First-principles data

formula, symmetry, method, result
AlNi2Sc8, C2/m, r²SCAN, Sc 3d partial density of states at the Fermi level per eV per Sc atom 0.87; Ni 3d partial density of states at the Fermi level per eV per Ni atom 0.23; Al 3p partial density of states at the Fermi level per eV per Al atom 0.24
YPdAu2, Pmmn, r²SCAN, Y 4d partial density of states at the Fermi level per eV per Y atom 0.60; Pd 4d partial density of states at the Fermi level per eV per Pd atom 0.14; Au 5d partial density of states at the Fermi level per eV per Au atom 0.044